Calculations on Cu₃Ba [Pmmn, #59] with r2SCAN yield a volume of the unit cell (8 atoms) of 170.2 Å³.

Calculations on AlCo₃Y₂ [R3̄m, #166] with MS-B86bl yield a volume of the unit cell (hexagonal axes, Z = 3) of 284.8 Å³ and a volume per atom of 15.82 Å³.

Calculations on Mo₂Ta₂CN [Pm, #6] with r2SCAN yield a volume of the unit cell of 77.98 Å³ and a number of atoms in the cell of 6.

Calculations on MgSr₂GeN [P2₁/m, #11] with r2SCAN yield a volume of the unit cell (10 atoms) of 245.2 Å³ and a volume per atom of 24.52 Å³.

With r2SCAN, we obtain for Cr₂LaB₆ [Immm, #71] a volume of the unit cell (Z = 2) of 174.6 Å³.

With r2SCAN, we obtain for Pb₇SnS₂Se₄Te₂ [I4/mmm, #139] a volume of the unit cell (32 atoms) of 961.4 Å³ and a volume per atom of 30.04 Å³.

With MS2, we obtain for B2 CaTe a volume of the unit cell of 59.79 Å³ and a number of formula units Z of 1.

With HSE06, we obtain for Cu2HgSiS2Se2 [P1] a volume of the unit cell of 168.5 Å³ and a number of formula units Z of 1.

With PET-OMAD-S+D3(BJ) (machine-learned potential), we obtain for PSeCl [R3m, #160] a volume of the unit cell (hexagonal axes, Z = 3) of 185.7 Å³.

Calculations on HfZrO₄ [P4̄m2, #115] with PBEsol yield a volume of the unit cell of 65.45 Å³, a number of formula units Z of 1 and a volume per atom of 10.91 Å³.

With PBEsol, we obtain for CoHg₂MgO₄ [Cm, #8] a volume of the unit cell of 222.9 Å³ and a number of atoms in the cell of 16.

Calculations on TaAs [I41md] with PBE yield a volume of the unit cell (Z = 4) of 140.9 Å³.